1. ZnAgCoSc (space group Imm2, orthorhombic): r2SCAN+rVV10 (remark: another spin order may be lower) total spin moment 1.12 μB/formula unit
2. V₂MgI₆ (space group C2/m, monoclinic): HISS (remark: other calculations of this phase find no net moment) total spin moment 6.00 μB/formula unit
3. CrGaP (space group P6̄2m, hexagonal): DFT-LDA total spin moment 0.00 μB/formula unit
4. Ti₈N₇ (space group Fm3̄m, cubic): r2SCAN meta-GGA total spin moment 0.00 μB/formula unit
5. cubic Laves phase Co₂Nb: GGA-PBE total spin moment 0.00 μB/formula unit
6. AgAu5Se3 (space group C2/c): r2SCAN+rVV10 total spin moment 0.00 μB/formula unit
7. YFeIn5 (space group P4/mmm): GGA-PBEsol (remark: not the ground state) total spin moment 0.76 μB/formula unit
8. TiAgNS (space group Pmmn, orthorhombic): r2SCANh total spin moment 0.00 μB/formula unit
9. Li22Mg5Mn4N18 (space group P1): r2SCANh (remark: the magnetic order is undecided) total spin moment 6.00 μB/formula unit
10. Cr₃Zn₃O₈ (space group R3̄m, rhombohedral): r2SCAN meta-GGA total spin moment 8.00 μB/formula unit
11. dicobalt boride (space group I4/mcm, tetragonal): DFT-LDA total spin moment 1.56 μB/formula unit
12. Cs₂GeBr₆ (space group Fm3̄m, cubic): r2SCAN+rVV10 total spin moment 0.00 μB/formula unit
13. TaTiTbO₆ (space group Pna2₁, orthorhombic): HSE06 hybrid DFT (remark: 4f moments left out) total spin moment 0.00 μB/formula unit
14. RuCo (space group R-3m): LDA (VWN) (remark: not the ground state) total spin moment 0.27 μB/formula unit
15. ZnAuCs (space group R3̄m, rhombohedral): r2SCAN meta-GGA total spin moment 0.00 μB/formula unit
16. NbYN₂ (space group P6₃/mmc, hexagonal): r2SCAN meta-GGA total spin moment 0.00 μB/formula unit
17. InO(NO3) (space group I-4): r2SCAN+rVV10 total spin moment 0.00 μB/formula unit
18. ZnAg₂Br₂Cl₂ (space group Pmn2₁, orthorhombic): r2SCAN+rVV10 total spin moment 0.00 μB/formula unit
19. Au₃Ac (space group Fm3̄m, cubic): r2SCAN meta-GGA total spin moment 0.00 μB/formula unit
20. NbMnO₃ (space group R3̄c, rhombohedral): v2-sregTM (remark: another spin order may be lower) total spin moment 4.00 μB/formula unit
21. LiNaS (space group P4̄3m, cubic): r2SCANh total spin moment 0.00 μB/formula unit
22. marcasite-type osmium dinitride: r2SCAN meta-GGA total spin moment 0.00 μB/formula unit
23. Ti₂CaSrO₆ (space group Cmcm, orthorhombic): r2SCAN meta-GGA total spin moment 0.00 μB/formula unit
24. FeBi (space group P6/mmm): r2SCAN+rVV10 total spin moment 0.00 μB/formula unit
25. GaTc₆Ta (space group I4/mmm, tetragonal): r2SCAN meta-GGA total spin moment 0.00 μB/formula unit
26. BiBaPo₈ (space group I4mm, tetragonal): r2SCAN+rVV10 total spin moment 0.00 μB/formula unit
27. CaAs (space group Fm-3m): r2SCAN meta-GGA (remark: the magnetic order is undecided) total spin moment 0.47 μB/formula unit
28. Zn₃K₆F₁₄ (space group P3, trigonal): r2SCAN meta-GGA total spin moment 2.00 μB/formula unit
29. Ir₂ZnSe₄ (space group Fd3̄m, cubic): r2SCAN+rVV10 total spin moment 0.00 μB/formula unit
30. FeW₃ (space group Cmmm, orthorhombic): HSE06 hybrid DFT (remark: other calculations of this phase find no net moment) total spin moment 2.52 μB/formula unit
31. Y₂OS₂ (space group P2₁/c, monoclinic): r2SCAN meta-GGA total spin moment 0.00 μB/formula unit
32. Sn₂Mn₂Y₃ (space group Pbcm, orthorhombic): GGA-PBE (remark: another spin order may be lower) total spin moment 4.94 μB/formula unit